First-principles data

DFT (PBEsol) run on PdInBi (space group P63mc) finished: unit cell volume (Z = 2) = 142.9 Å³
r2SCAN meta-GGA run on Co3NiSi8 (space group C2/m) finished: volume of the conventional unit cell = 301.7 Å³, number of formula units Z = 2
r²SCAN+U run on ZnNiGeO4 (space group Imma) finished: cell volume V (28 atoms) = 286.7 Å³
r2SCAN meta-GGA run on α-Ti (space group P63/mmc) finished: unit cell volume (2 atoms) = 34.61 Å³
LAK run on isoferroplatinum (Pt3Fe) (remark: not the ground state) finished: cell volume = 61.35 Å³, number of formula units Z = 1
r2SCAN meta-GGA run on Sr2LaPtO6 (space group Fm-3m) finished: cell volume (40 atoms) = 611.2 Å³
MS-PBEl run on Ir4GeSi (space group P4/mmm) finished: unit cell volume = 90.38 Å³, number of formula units Z = 1
GFN1-xTB (tight binding) run on InAl3P3As (space group Pmm2) finished: volume of the conventional unit cell = 180.9 Å³, number of formula units Z = 1
MACE-MPA-0 (machine-learned potential) run on strontium aluminate (space group Pnma) finished: cell volume (Z = 4) = 293.0 Å³
r2SCAN meta-GGA run on chalcopyrite zinc silicon phosphide (space group I-42d) finished: cell volume V = 302.6 Å³, number of formula units Z = 4
DFT-LDA run on AlZr2Sn (space group I4/mmm) finished: unit-cell volume (8 atoms) = 156.2 Å³
r²SCAN+SOC run on AgAl7 (space group Fmmm) finished: unit-cell volume = 518.6 Å³, number of formula units Z = 4